First-principles data

1. Y3Zn4Sn4 (Immm, no. 71): r2SCAN meta-GGA absorptive part of the interband relative permittivity at 3 eV 18, absorptive part of the interband relative permittivity at 5 eV 8.0
2. TiCr2 (Fd-3m, no. 227), Sc on the Ti site, 1 in 8: r2SCAN meta-GGA cell length a 6.852 angstrom, average distance from the dopant site to its 16 nearest neighbors 2.893 angstrom, volume change per atom 1.277 %
3. LiAlW4Si7N16 (R3m, no. 160): r2SCAN meta-GGA magnetization M 0.00 Bohr magnetons per atom
4. CoIr3 (I4/mmm, no. 139): HSE06 hybrid DFT (remark: doubtful: it includes the strain energy of another functional's geometry) formation energy per atom -0.06 eV atom⁻¹
5. cubic TiC (100)/tetragonal Ba2CaWO6 (110) interface: r2SCAN+rVV10 (remark: this method failed a lab check: work of separation) interface separation energy 2.01 J m-2
6. Zr3Ni2Ge4 (C2/m, no. 12): r2SCAN meta-GGA Zr 4d orbital occupancy per atom 3.2, centre of gravity of the occupied Zr 4d states with respect to the Fermi energy -2.65 eV, Ni 3d orbital occupancy per atom 8.9, centre of gravity of the occupied Ni 3d states with respect to the Fermi energy -2.41 eV, Ge 4s orbital occupancy per atom 1.3, centre of gravity of the occupied Ge 4s states with respect to the Fermi energy -9.68 eV
7. rhombohedral NiS (11-20)/rock-salt MgO (100) interface: r2SCAN+rVV10 minimum interfacial distance 2.72 angstrom, interfacial dipole shift 0.63 eV
8. Zr2CoGe(001) (P21/m, no. 11), 20.6 Å film: SOGGA density of electronic states g(E) within roughly 0.2 eV on either side of the Fermi level 0.955 states/eV per atom
9. SnSb2O6 (P-31m, no. 162): r2SCAN meta-GGA formation energy per atom -1.46 eV atom⁻¹
10. C10H12Ag2N2O6S8 (P21/c): r2SCAN+rVV10 electric field gradient Vzz at Ag 8.99 ×10²¹ V/m², (Vxx − Vyy)/Vzz at the Ag site 0.66, electric field gradient Vzz at N 0.47 ×10²¹ V/m², (Vxx − Vyy)/Vzz at the N site 0.94, N quadrupolar coupling constant CQ (absolute value) 0.234 MHz, maximum nitrogen nuclear quadrupole resonance (NQR) frequency 0.231 MHz
11. tetragonal Pr2MoO6 (I41/acd, no. 142): r2SCAN meta-GGA (remark: 4f levels left out) first-order pressure coefficient of the electronic gap -47.1 meV/GPa, calculated band gap volume deformation potential 5.16 eV, calculated aV (lowest direct gap) 4.72 eV, bulk modulus (K) 110 GPa
12. C9H16O4 (P-1): r2SCAN + spin-orbit coupling valence-band spin splitting 0.00 meV, k-linear spin-splitting coefficient of the valence band 0.00 eV Å, spin splitting of the conduction band 0.00 meV, linear spin-splitting coefficient of the conduction band 0.00 eV Å
13. Ba3Ga2Se6 (C2/c, no. 15): r2SCAN+rVV10 shifted to the HSE06 gap long-wavelength limit of the optical refractive index n∞ 2.36, high-frequency dielectric constant ε∞ 5.56, refractive index at 589 nm 2.49, long-wavelength birefringence 0.076, Δn at 589 nm 0.084, Abbe no. 13
14. scheelite-type HfGeO4 (001)/tetragonal TeO2 (100) interface: r2SCAN+rVV10 interface separation energy 0.70 J m-2, minimum interfacial distance 2.10 angstrom, interfacial dipole shift 0.93 eV
15. CsAsOF4 (P21/c, no. 14): r2SCAN meta-GGA static dielectric constant 5.2
16. ordered Mg0.2Zn0.8S0.8Te0.2(11-20) (R3m, no. 160), 7.9 Å film: HSE06 hybrid DFT surface energy per unit area 0.32 J m-2
17. AgSb2F12 (P-1, no. 2), XPS F 1s signal: HSE06 hybrid DFT binding energy with respect to the top of the valence band 679.95 eV
18. Y3Ir2Sn3 (Cmcm, no. 63): r2SCAN meta-GGA Sn 5p orbital occupancy per atom 2.9, centre of gravity of the occupied Sn 5p states with respect to the Fermi energy -2.91 eV
19. Ca2MgPd2 (P4/mbm, no. 127): r2SCAN meta-GGA maximum ρλ over the transport axes 25.3 ×10⁻¹⁶ Ω m²
20. LaTiNbIr2 (I-4m2, no. 119): r2SCAN meta-GGA formation energy per atom -0.78 eV atom⁻¹
21. Mn2GeC (P63/mmc), (10-10) surface, ending in Ge (out of Mn2Ge) over 2 Mn (out of Mn2Ge) and 2 C: r2SCAN meta-GGA magnetic moment within the atomic spheres of the uppermost Mn atoms 2.89 μ_B
22. Ba2PtCu (R3m): r2SCAN+rVV10 B0 21 GPa
23. VWMo6 (P4/mmm): PBEsol + spin-orbit coupling Tc assuming an effective Coulomb repulsion μ* of 0.10 0.15 K, Tc assuming an effective Coulomb repulsion μ* of 0.16 0.00 K
24. ordered TiGe0.5Si1.5(010) (Pmmn, no. 59), outermost layer Ti2GeSi3, subsurface Ti2GeSi3: r2SCAN meta-GGA work function φ 4.49 eV